We ran PET-OMat-S (machine-learned potential) on Na$_{3}$AgLi$_{2}$Sb$_{2}$ (P3m1) (remark: doubtful: the cell and its end members may not have kept one structure) and found that its energy of mixing ΔE$_{mix}$ (reference states: Na$_{2}$LiSb and Ag$_{2}$LiSb, both in space group P63/mmc) is 5.460 meV atom⁻¹.